At the r²SCAN+D4 level, Mg₂ZnCdIn₂ in #115 (remark: doubtful: the cell and its end members may not have kept one structure) shows a ΔE_mix vs. F-43m MgZnIn and F-43m MgCdIn of -2.050 meV atom⁻¹.